{"formula": "ZnBaSbH", "sg": "P3m1", "xc": "r²SCAN", "energy above the convex hull [meV atom⁻¹]": 0.0, "cohesive energy Ec [eV atom⁻¹]": 2.92, "density [g/cc]": 5.74, "SOC-corrected formation energy [eV atom⁻¹]": -0.819}